compound, space group, system, functional, result
(11-20)-oriented Si3CGe2 surface, "P3m1, No. 156", t_film = 5.5 Å, DFT (r2SCAN), average nearest-neighbor distance ⟨d_NN⟩ 2.141 Å; film thickness (nucleus to nucleus) 4.741 Å; shortest interatomic contact 1.811 Å
CdZn3Hg2S5Se, "Cm, No. 8", "under biaxial strain of +3.6% in the (001) plane, other dimensions fixed", hybrid DFT (HSE06), average nearest-neighbor distance ⟨d_NN⟩ 2.485 Å; shortest center-to-vertex distance in the Hg coordination polyhedron 2.579 Å; longest Hg–neighbour distance in the first coordination sphere 2.674 Å